First-principles data

Crystal	Symmetry	Functional	Cell volume V (16 atoms) [Å³]
Co3Al	Fm-3m	DFT-PBEsol	175.5